We ran r2SCAN+U on K3Ni2F10 (space group Pmmm) (remark: the magnetic order is undecided) and found that its total spin moment is 1.00 μB per formula unit.